PET-OMat-S (machine-learned potential) gives tetragonal Rh2W3MoTi6 in I4mm a conventional cell volume of 375.0 Å³, a number of formula units Z of 2 and a volume per atom of 15.63 Å³.